Y4Pt intermetallic [No. 122] by r2SCAN meta-GGA => energy above the convex hull 82 meV atom⁻¹, cohesive energy per atom 4.96 eV per atom, DOS at EF 1.04 per eV per atom, unrenormalized Sommerfeld coefficient γ0 12.25 mJ/(mol K²), ρ_calc 5.97 g cm⁻³, formation enthalpy with spin-orbit coupling -0.522 eV per atom
Fe2Pd9Au intermetallic [No. 123] by r2SCAN meta-GGA => energy above the convex hull 5 meV atom⁻¹, cohesive energy per atom 4.27 eV per atom, DOS at EF 0.66 per eV per atom, unrenormalized Sommerfeld coefficient γ0 18.7 mJ/(mol K²), ρ_calc 11.86 g cm⁻³, formation enthalpy with spin-orbit coupling -0.137 eV per atom
Y6Sc2Zn intermetallic [No. 136] by r2SCAN meta-GGA => energy above the convex hull 100 meV atom⁻¹, cohesive energy per atom 3.80 eV per atom, DOS at EF 1.16 per eV per atom, unrenormalized Sommerfeld coefficient γ0 24.66 mJ/(mol K²), ρ_calc 4.34 g cm⁻³
Pd3PtAs2 [Cmc21] by r2SCAN meta-GGA => energy above the convex hull 37 meV atom⁻¹, cohesive energy per atom 4.31 eV per atom, DOS at EF 0.31 per eV per atom, unrenormalized Sommerfeld coefficient γ0 4.44 mJ/(mol K²), ρ_calc 11.54 g cm⁻³, formation enthalpy with spin-orbit coupling -0.347 eV per atom
Li2ZnSn intermetallic [No. 225] by r2SCAN meta-GGA => energy above the convex hull 112 meV atom⁻¹, cohesive energy per atom 2.23 eV per atom, DOS at EF 0.27 per eV per atom, unrenormalized Sommerfeld coefficient γ0 2.56 mJ/(mol K²), ρ_calc 4.91 g cm⁻³, formation enthalpy with spin-orbit coupling -0.257 eV per atom
MgHfZr2C (magnesium hafnium zirconium carbide) [No. 123] by r2SCAN meta-GGA => energy above the convex hull 74 meV atom⁻¹, cohesive energy per atom 5.81 eV per atom, DOS at EF 0.45 per eV per atom, unrenormalized Sommerfeld coefficient γ0 5.30 mJ/(mol K²), ρ_calc 6.90 g cm⁻³, formation enthalpy with spin-orbit coupling -0.394 eV per atom
Mg5Zn24 intermetallic [No. 217] by r2SCAN meta-GGA => energy above the convex hull 37 meV atom⁻¹, cohesive energy per atom 1.57 eV per atom, DOS at EF 0.31 per eV per atom, unrenormalized Sommerfeld coefficient γ0 21.5 mJ/(mol K²), ρ_calc 6.37 g cm⁻³
Rb5Ce2Cl12 (rubidium cerium chloride) [No. 12] by r2SCAN+U => energy above the convex hull 58 meV atom⁻¹, DOS at EF 0.58 per eV per atom, unrenormalized Sommerfeld coefficient γ0 26.0 mJ/(mol K²), ρ_calc 2.99 g cm⁻³
CsCu2TcCl8 (cesium copper technetium chloride) [No. 12] by r2SCAN+rVV10 => energy above the convex hull 78 meV atom⁻¹, cohesive energy per atom 3.31 eV per atom, DOS at EF 0.46 per eV per atom, unrenormalized Sommerfeld coefficient γ0 13.0 mJ/(mol K²), ρ_calc 3.36 g cm⁻³
SrY2Sn2 intermetallic [No. 127] by r2SCAN meta-GGA => energy above the convex hull 202 meV atom⁻¹, cohesive energy per atom 3.96 eV per atom, DOS at EF 0.56 per eV per atom, unrenormalized Sommerfeld coefficient γ0 6.60 mJ/(mol K²), ρ_calc 5.44 g cm⁻³, formation enthalpy with spin-orbit coupling -0.653 eV per atom
Sr2ZnInN (strontium zinc indium nitride) [No. 11] by r2SCAN+rVV10 => energy above the convex hull 77 meV atom⁻¹, cohesive energy per atom 3.17 eV per atom, DOS at EF 0.33 per eV per atom, unrenormalized Sommerfeld coefficient γ0 3.95 mJ/(mol K²), ρ_calc 4.84 g cm⁻³
MnTaS4 (manganese tantalum sulfide) [No. 12] by r2SCAN+rVV10 => energy above the convex hull 26 meV atom⁻¹, cohesive energy per atom 5.00 eV per atom, DOS at EF 0.29 per eV per atom, unrenormalized Sommerfeld coefficient γ0 4.14 mJ/(mol K²), ρ_calc 5.14 g cm⁻³, formation enthalpy with spin-orbit coupling -0.984 eV per atom
ZnAl5 intermetallic [No. 8] by r2SCAN meta-GGA => energy above the convex hull 60 meV atom⁻¹, cohesive energy per atom 3.18 eV per atom, DOS at EF 0.38 per eV per atom, unrenormalized Sommerfeld coefficient γ0 5.40 mJ/(mol K²), ρ_calc 3.50 g cm⁻³
ScNiBN [P4/nmm] by r2SCAN meta-GGA => energy above the convex hull 23 meV atom⁻¹, cohesive energy per atom 6.14 eV per atom, DOS at EF 0.36 per eV per atom, unrenormalized Sommerfeld coefficient γ0 3.40 mJ/(mol K²), ρ_calc 5.32 g cm⁻³
SrNi2 intermetallic [No. 12] by r2SCAN meta-GGA => energy above the convex hull 105 meV atom⁻¹, cohesive energy per atom 3.64 eV per atom, DOS at EF 0.68 per eV per atom, unrenormalized Sommerfeld coefficient γ0 4.80 mJ/(mol K²), ρ_calc 5.88 g cm⁻³
ZrIrGa5 intermetallic [No. 123] by r2SCAN meta-GGA => energy above the convex hull 5 meV atom⁻¹, cohesive energy per atom 4.37 eV per atom, DOS at EF 0.34 per eV per atom, unrenormalized Sommerfeld coefficient γ0 5.67 mJ/(mol K²), ρ_calc 8.82 g cm⁻³, formation enthalpy with spin-orbit coupling -0.510 eV per atom